{"formula": "Al18Mo2Mg3", "sg": "Fd-3m", "xc": "DFT (r2SCAN)", "shear modulus G [GPa]": 63.9, "tensile modulus [GPa]": 158, "Poisson's ratio": 0.23, "volumetric mass density [g/cm^3]": 3.23, "incompressibility K [GPa]": 98.2, "A^U": 0.05}